Simulation summary

| Formula | Symmetry | Case | Theory | Remark | Result | measured |
|---|---|---|---|---|---|---|
| AgCuCdSiSe4 | I-4 | - | r2SCAN+D3(BJ) | - | mean electron effective mass 0.11 m_e | - |
| CuMo4Nb5 | P4/mmm | - | DFT (PBEsol) | - | volume 16.0 Å³/atom | - |
| FeTiC | P-62m | - | r2SCAN meta-GGA | - | field gradient Vzz (Ti) 0.68 ×10²¹ V/m²; field gradient's asymmetry (Ti) 0.86; quadrupole coupling size (Ti) 4.08 MHz; highest NQR line (Ti) 0.804 MHz; field gradient Vzz (Fe) -1.41 ×10²¹ V/m²; field gradient's asymmetry (Fe) 0.53 | - |
| ZnCuPdCa | R3m | - | r2SCAN meta-GGA | - | interband ε2 (0.5 eV) 76; interband ε2 (0.75 eV) 18; interband ε2 (1 eV) 8.2; interband ε2 (1.25 eV) 4.9; interband ε2 (1.5 eV) 3.4; interband ε2 (2 eV) 3.9 | - |
| CsAgF5 | C2/m | - | r2SCAN+D3(BJ) | - | volume 17.5 Å³/atom | - |
| SnAlAuTe4 | I-4 | - | r2SCAN meta-GGA | - | calculated least direct gap 0.69 eV | - |
| (1 0 0) L-Mg2NF surface | - | terminated by Mg2NF over Mg2NF, from the bulk band edges | HSE06 hybrid DFT | - | surface electron affinity 1.16 eV | - |
| beta-salt of tartar | C2/c | native K interstitial | r2SCAN with HSE06 band edges | further charges may be stable | transition level above valence band (+1/0) 4.83 eV | - |
| W2Ta3 | R-3m | - | DFT (PBEsol) | - | lowest optical phonon at the zone centre (negative if imaginary) 145.7 cm⁻¹ | - |
| PtBiSe | P2_13 | - | PBEsol + spin-orbit coupling | - | phonon energy below which half of the resistivity at 77 K lies 8.0 meV | - |
| Ru2Ba5O9Br2 | P6_3/mmc | Mössbauer signal from 99Ru nuclei | r2SCAN meta-GGA | - | isomer shift against Ru metal (Ru) 0.06 mm/s; quadrupole coupling (Ru) -0.07 mm/s; field gradient Vzz (Ru) -0.95 ×10²¹ V/m²; field gradient's asymmetry (Ru) 0.09 | - |
| SnTiBa2O6 | Fm-3m | Ba vacancy defect | r2SCAN with HSE06 band edges | - | zero phonon line (electron capture at charge -1) 3.80 eV; relaxation energy (electron capture at charge -1) 0.89 eV; mean phonon energy (electron capture at charge -1) 53 meV; lower bound on the Huang Rhys factor (electron capture at charge -1) 16.7; classical barrier to nonradiative capture (electron capture at charge -1) 2.38 eV; emission peak if radiative (electron capture at charge -1) 2.91 eV | - |
| PdBiTeO6 | P-31c | - | r2SCAN and HSE06 | - | electronic permittivity 5.83; ionic permittivity 16.5; refractive index 2.42; birefringence 0.210; reflectance below the gap 0.172; electronic polarisability 17.8 Å³ per formula unit | - |
| C3H9AlO9 | R-3 | - | r2SCAN+rVV10 | - | electrons per atom (filled shells, O 2p) 4.8; band centre from the valence band top (filled shells, O 2p) -3.15 eV | - |
| WNa3O4Cl | P4/nmm | - | r2SCAN meta-GGA | - | formation energy -2.29 eV/atom | - |
| HgCd2S2Se | Cmc2_1 | Al incorporated on the Hg sublattice, 1 out of 6 | HSE06 hybrid DFT | - | calculated widest gap near the Fermi level 1.364 eV; calculated gap between filled and empty levels 0.000 eV | - |
| Al3AgPt4Y2 | P-4m2 | - | r2SCAN meta-GGA | - | unscreened plasma energy of free electrons 4.17 eV; least unscreened plasma energy over polarisations 3.55 eV; lowest plasmon 13.68 eV; plasmonic quality −ε1/ε2 at 633 nm 0.53; sunlight absorbed by an opaque piece 37 %; daylight through a 10 nm film 36 % | - |
| AlIr2MgCa2 | Ibam | - | r2SCAN meta-GGA | - | states at the Fermi level 0.25 per eV per atom | - |
| NiCa2Te4O10Cl2 | P-1 | - | HSE06 hybrid DFT | - | sizes of the largest moments within atomic spheres (Ni) 1.69 μB | - |
| (0001) Ni13Dy3B2 surface | P6/mmm | - | r2SCAN meta-GGA | - | adsorption energy of whole NH3 in r2SCAN -0.84 eV | - |
| MgCd2WN4 | I-42m | - | BLYP | - | calculated band gap 1.45 eV | - |
| GaInF4 | C2/c | free carriers (electrons) | HSE06 + spin-orbit coupling | - | highest power factor over relaxation time (300 K) 12 ×10¹⁰ W/(m K² s); highest power factor over relaxation time (600 K) 31 ×10¹⁰ W/(m K² s); highest power factor over relaxation time (900 K) 53 ×10¹⁰ W/(m K² s) | - |
| 1T-stannic selenide | P-3m1 | - | HISS | - | calculated widest gap near the Fermi level 1.589 eV; calculated gap between filled and empty levels 1.589 eV | band gap 1.03 eV |
| RhTi2 | I4/mmm | - | r2SCAN meta-GGA | - | volume 15.2 Å³/atom | - |
| AuAg2Ca8 | C2/m | - | r2SCAN meta-GGA | - | elastic constant (C46) -5.6 GPa | - |
| NbCa2O4 | Pbam | - | r2SCAN meta-GGA | - | shear modulus 62 GPa; Young's modulus 160 GPa | - |
| MoTiSe4 | Cm | ultrathin sheet, 3-layer slab | rVV10 | - | cleavage energy 0.51 J/m2 | - |
| SnIn2ZnO6 | R3 | - | r2SCAN meta-GGA | - | thermal pressure at 300 K (a) 3.7 MPa/K; thermal pressure at 300 K (b) 3.7 MPa/K; thermal pressure at 300 K (c) 3.4 MPa/K | - |
| FeNaRbBr4 | P2_1 | - | r2SCAN+U+rVV10 | - | Curie Weiss temperature -6.4 K | - |
| Rb2UP2O8 | P-3 | - | HSE06 hybrid DFT | - | calculated least direct gap 3.52 eV | - |
| C8H4Cl2N2 | C2/c | under an applied pressure of 2 GPa | DFT-LDA | - | mean electron effective mass 2.96 m_e | - |
| Sn2AsP | R-3m | - | r2SCAN meta-GGA | - | states at Fermi level with spin-orbit coupling 0.31 per eV per atom | - |